First-principles data

[DFT-r2SCAN] Ni₈Al₂Si (No. 12): formation energy = -0.38 eV per atom
[RPA@r2SCAN] TaRh (No. 65): formation energy = -0.45 eV per atom
[r2SCAN+rVV10] PtSnS₄ (No. 12): formation energy = -0.50 eV per atom
[B3LYP] EuCdGeS4 (Ama2): formation energy = -1.12 eV per atom
[DFT-PBEsol] Co₃Pt₃NiSn (No. 38): formation energy = -0.09 eV per atom
[r2SCAN+rVV10] C₂₆H₂₂N₄O₁₀Zn₂ (No. 2): formation energy = -0.36 eV per atom
[DFT-r2SCAN] VRuIr₆ (No. 123): formation energy = -0.25 eV per atom
[DFT-r2SCAN] BaCrPdAs2 (I-4m2): formation energy = -0.81 eV per atom